{"compound": "Fe2Co2Ni", "space_group": "No. 44", "method": "DFT (PBEsol)", "remark": "another spin order may be lower", "magnetic moment [μB/formula unit]": 9.08}
{"compound": "Heusler Co2MnGa", "space_group": "Fm-3m", "method": "MGGAC", "magnetic moment [μB/formula unit]": 4.43}
{"compound": "Ca3V4O13", "space_group": "C2/c", "method": "r2SCAN meta-GGA", "magnetic moment [μB/formula unit]": 0.00}
{"compound": "Ta48Ge15S", "space_group": "No. 1", "method": "r2SCAN meta-GGA", "magnetic moment [μB/formula unit]": 0.00}